Calculations on CuAu-ordered Ga0.5Al0.5N ((001)-plane biaxial strain: +0.8%) with HSE06 yield a theoretical smallest direct gap of 4.139 eV. With HSE06@PBE, we obtain for KS3Br in R3m a theoretical smallest direct gap of 2.976 eV. With r²SCAN, we obtain for wurtzite CdTe(10-10) in P63mc (15.9 Å thin film) a theoretical smallest direct gap of 1.553 eV. When CdTe (hexagonal, P63mc) is measured, the optical gap is 1.41 eV (SILAR-grown polycrystalline film, 272 nm thick, grain size about 22 nm). Calculations on a freestanding sheet of As2Se3 in P21/c (2 monolayers) with PBE+D3(BJ) yield a theoretical smallest direct gap of 1.290 eV. In the lab, bulk As2Se3 (phase not stated) shows a smallest direct gap of 2.2 eV (single crystal, optical absorption and photoconduction). Calculations on LaYO3 in P3m1 with PBE0 yield a theoretical smallest direct gap of 6.733 eV. With GGA-PBEsol, we obtain for rock salt SrO in Fm-3m (at p = 12 GPa) a theoretical smallest direct gap of 3.045 eV. In experiments on SrO (NaCl type, Fm-3m) at ambient pressure, the smallest direct gap is 5.79 eV (single crystal, 2 K, direct gap at X point). With GW (G0W0@PBE), we obtain for ordered AlAs0.5Sb0.5 in P-4m2 ((001)-plane biaxial strain: -0.75%) a theoretical smallest direct gap of 1.338 eV. With PBEsol+D3(BJ), we obtain for GaAlSb2 in P-4m2 (-1.2% biaxial strain in the (001) plane) a theoretical smallest direct gap of 0.658 eV. With HSE06, we obtain for ordered AlP0.75As0.25(010) in Cm (9.8 Å thin film) a theoretical smallest direct gap of 1.863 eV. With LDA, we obtain for a freestanding sheet of InGaSeTe (bilayer, parallel stacking, Se above a hollow site) (remark: doubtful: the gap is so narrow that the bands may be crossed or inverted) a theoretical smallest direct gap of 0.117 eV. Calculations on K2TaNbO6 in Pmm2 with HSE06@PBE yield a theoretical smallest direct gap of 3.940 eV. Calculations on Sr2NCl in R-3m with HSE06@PBE yield a theoretical smallest direct gap of 3.091 eV.